ZB GaAs by PBEsol -> cell volume V (8 atoms) 181.4 Å³